| Formula | Symmetry | Theory | Result |
|---|---|---|---|
| Ge1 Pt4 Te5 | R-3m, #166 | PET-OMat-S (machine-learned potential) | unit cell volume (hexagonal axes, Z = 3) 676.2 Å³ |
| Yb2Ni4As3P | Amm2 | HISS | unit cell volume 306.6 Å³; number of formula units Z 2 |
| Al5P2As3 | C2 | vdW-DF-C09 | unit cell volume (20 atoms) 448.0 Å³; volume per atom 22.40 Å³ |
| C15 TaV2 | - | AM05 | unit cell volume (Z = 8) 349.9 Å³ |
| Ge3Te4 | R-3m | r²SCAN+rVV10 | unit cell volume (hexagonal axes) 571.2 Å³; number of atoms in the cell 21 |
| Ti2Si | Cmcm | PBEsol | unit cell volume 179.2 Å³; number of formula units Z 4; volume per atom 14.93 Å³ |
| Ni1 V2 | Fmmm, #69 | optB86b-vdW | unit cell volume (12 atoms) 145.8 Å³; volume per atom 12.15 Å³ |
| Cu2NiAlTe4 | I-42m | r2SCAN | unit cell volume 409.5 Å³; number of formula units Z 2 |
| Al2 Ga5 Sb7 | I-4m2, #119 | HSE06 | unit cell volume 812.4 Å³; number of formula units Z 2 |
| Bi1 Br2 O2 Sc1 | P4mm, #99 | r²SCAN+rVV10 | unit cell volume (6 atoms) 117.8 Å³ |
| TaGe | Fm-3m | PBEsol | unit cell volume (8 atoms) 140.5 Å³ |
| Ta3VC4 | Pm-3m | PBEsol | unit cell volume (8 atoms) 84.04 Å³; volume per atom 10.50 Å³ |
| Cu1 K1 O1 | I4/mmm, #139 | r²SCAN+U | unit cell volume (Z = 8) 469.0 Å³ |
| Mn4 Pd1 Rh4 Sb1 | C2/m, #12 | r²SCAN+rVV10 | unit cell volume (Z = 2) 292.8 Å³; volume per atom 14.64 Å³ |
| Lu1 O9 Sc2 Y3 | P3m1, #156 | HSE06 | unit cell volume (15 atoms) 188.2 Å³ |
| Hf1 O3 Zn1 | Amm2, #38 | HSE06 | unit cell volume 169.9 Å³; number of atoms in the cell 10 |